Calculated properties

r²SCAN with spin–orbit coupling predicts that conduction-band electrons in BaCl2·H2O (No. 62) has a max. power factor/τ (T = 300 K) of 4.4 ×10¹⁰ W/(m K² s), a max. power factor/τ (T = 600 K) of 13 ×10¹⁰ W/(m K² s) and a max. power factor/τ (T = 900 K) of 22 ×10¹⁰ W/(m K² s).

HSE06 with spin–orbit coupling predicts that electrons in La3MoN5 (I4/mcm) has a max. power factor/τ (T = 300 K) of 14 ×10¹⁰ W/(m K² s), a max. power factor/τ (T = 600 K) of 33 ×10¹⁰ W/(m K² s) and a max. power factor/τ (T = 900 K) of 44 ×10¹⁰ W/(m K² s).

r²SCAN with spin–orbit coupling gives conduction-band electrons in NbInSrBaO6 (No. 216) a max. power factor/τ (T = 300 K) of 29 ×10¹⁰ W/(m K² s), a max. power factor/τ (T = 600 K) of 40 ×10¹⁰ W/(m K² s) and a max. power factor/τ (T = 900 K) of 43 ×10¹⁰ W/(m K² s).

r²SCAN with spin–orbit coupling predicts that holes in Sr2YTaO6 (P21/c) (remark: The holes are so heavy that they may hop rather than move in bands, which the calculation assumes) has a max. power factor/τ (T = 300 K) of 17 ×10¹⁰ W/(m K² s), a max. power factor/τ (T = 600 K) of 20 ×10¹⁰ W/(m K² s) and a max. power factor/τ (T = 900 K) of 24 ×10¹⁰ W/(m K² s).